Q: What does DD-RSH-CAM give for Li substituting for Sr in InLaSrO4 (space group Pca21)?
A: The trap level E_t − E_v (1+/2+) is 0.82 eV, the trap depth E_c − E_t (1+/2+) is 4.69 eV, the trap level E_t − E_v (0/1+) is 1.61 eV, the trap depth E_c − E_t (0/1+) is 3.90 eV, the trap level E_t − E_v (1−/0) is 1.63 eV and the trap depth E_c − E_t (1−/0) is 3.89 eV.

Q: What does r²SCAN give for GeSi4C5 (space group C2)?
A: The a-axis lattice constant is 9.930 Å, the cell parameter along the b axis is 4.465 Å and the lattice constant c is 7.027 Å.

Q: What does r2SCAN+U give for Li5Cr3(PO4)4 (space group P1)?
A: The formation energy relative to the convex hull is 13 meV atom⁻¹ and the D_calc is 3.19 g/cm³.

Q: What does HSEsol give for Sn2ZnNiPt2La3(010) surface (space group Amm2) (6.5 Å thick)?
A: The calculated E_gap is 0.00 eV.

Task: estimate the r²SCAN result for Ni5GaBi (space group P4/mmm).
Answer: bare plasma frequency ω_pl 3.03 eV, √⟨v_F²⟩ 3.16 ×10⁵ m/s, interconnect figure of merit ρλ 19.9 ×10⁻¹⁶ Ω m², minimum unscreened plasma frequency 2.90 eV, maximum plasma energy ħω_p 3.28 eV and ρ × λ (best axis) 19.6 ×10⁻¹⁶ Ω m²

Q: What does r2SCAN+rVV10 give for C14H10Cl2O2 (space group P-1)?
A: The electron DOS mass m_de is 8.1 m_0, the conduction band effective density of states N_c at 300 K is 5.8e+20 cm^-3, the energy difference between the first and second conduction bands is 0.18 eV, the hole effective mass m_p* is 6.4 m_0, the hole density-of-states effective mass is 6.7 m_0 and the effective valence band density of states (300 K) is 4.4e+20 cm^-3.

Q: What does HSE give for ZnHg2Te3(010) surface (space group Cc) (6.8 Å thick)?
A: The surface ionization potential is 5.42 eV.

Q: What does SevenNet-0 (machine-learned potential) give for SnCs2H5F (space group I4mm)?
A: The atomic volume is 20.0 Å³/atom.

Task: estimate the HSE06+BSE result for hexagonal Gd2O3 (space group P-3m1) (+0.5% biaxial strain in the (10-10) plane) (remark: doubtful).
Answer: E_b (lowest direct exciton) 0.782 eV

Q: What does r²SCAN give for CrGaPt2O8 (space group Cmmm)?
A: The color coordinate L* is 55, the redness (a*) is 0.00, the colour coordinate b* is -6 and the CIELAB chroma C* is 6.

Task: estimate the WC result for ScAl2Si2 (space group P-3m1).
Answer: density of states within about 0.2 eV of the Fermi energy 0.364 states/eV per atom

Q: What does r²SCAN give for RbTe3O6F (space group R-3)?
A: The distance between the nearest tellurium and oxygen atoms is 1.90 Å, the distance between the nearest tellurium and fluorine atoms is 2.46 Å and the distance between the nearest rubidium and fluorine atoms is 2.83 Å.

Q: What does r²SCAN give for Zn9Rh2Sr3 (space group Immm)?
A: The unscreened free-carrier plasma energy ħω_p is 3.70 eV, the minimum Drude plasma frequency over polarization directions is 2.88 eV, the lowest plasmon energy is 11.80 eV, the plasmonic quality factor −ε_1/ε_2 at 633 nm is 0.64, the solar-weighted absorptance of an optically thick sample is 34 % and the daylight transmittance of a 10 nm film is 33 %.

Q: What does r²SCAN give for IrNi2Ba (space group R-3m)?
A: The logarithmic derivative of the magnetic moment with respect to volume is 2.44 and the K is 87.4 GPa.

Q: What does GGA-PBEsol give for FeCo2In3Ga (space group C2/m) (remark: doubtful)?
A: The E_mix (ref. FeCo2In4 and FeCo2Ga4, both I4/mmm) is 47.73 meV atom⁻¹, the ν_H is 0.267, the aggregate compressional wave velocity V_P is 4.794 km s⁻¹, the isotropic aggregate V_S is 2.701 km s⁻¹ and the Θ_D (elastic) is 357.0 K.

Q: What does r²SCAN give for Mg2NiCuGe2 (space group Ibam)?
A: The Ni NQCC (absolute value) is 2.61 MHz, the highest ν_NQR(Ni) is 1.45 MHz, the principal EFG component V_zz at the Cu site is -1.08 ×10²¹ V/m², the η of the EFG at Cu is 0.74, the Cu NQCC (absolute value) is 5.77 MHz and the highest ν_NQR(Cu) is 3.14 MHz.

Q: What does r²SCAN give for Y4CoCu3 (space group Pmm2)?
A: The principal EFG component V_zz at the Co site is 3.95 ×10²¹ V/m², the η of the EFG at Co is 0.94, the Co NQCC (absolute value) is 40.1 MHz and the highest ν_NQR(Co) is 7.77 MHz.

Task: estimate the HSE result for BePb26S27 (space group R3m).
Answer: calculated E_gap 0.98 eV

Q: What does r2SCAN+rVV10 give for InPb2RbCl8 (space group P2/m)?
A: The occupation n_4p per Rb atom is 6.0, the occupied Rb 4p band center relative to the valence band maximum is -8.69 eV, the occupation n_6s per Pb atom is 2.0, the occupied Pb 6s band center relative to the valence band maximum is -6.05 eV, the occupation n_6p per Pb atom is 1.2 and the occupation n_5s per In atom is 0.8.

Q: What does r2SCAN+rVV10 with HSE06 band edges give for a Cu vacancy defect in CuBiO2 (space group P21/m) (at the allowed chemical potentials that minimize its formation energy)?
A: The E_f(q = +1, E_F = E_VBM) is 2.46 eV, the E_f(q = 0, E_F = E_VBM) is 1.82 eV and the E_f(q = -1, E_F = E_VBM) is 1.87 eV.

Q: What does r²SCAN give for the (211) surface of Sc2InGe2 (space group P4/mbm)?
A: The surface energy is 0.77 J/m2.

Task: estimate the r²SCAN result for SnGa3Ni2La2 (space group Cmmm).
Answer: shear modulus μ 51.9 GPa, Young's modulus 130 GPa, ν 0.26, D_calc 7.26 g/cm³, K 88.4 GPa and Ranganathan–Ostoja-Starzewski anisotropy index 0.17

Q: What does r²SCAN give for HfY4N5 (space group I4)?
A: The bulk modulus B_0 is 181 GPa.

Task: estimate the r²SCAN result for ordered TiGe0.25Si0.75(001) surface (space group P21/m) (Ti termination above Si and, on the other side, Ti termination above Ge).
Answer: mean surface excess energy per unit area 2.28 J/m2 and mean tensile surface stress τ (in-plane average) -1.3 N/m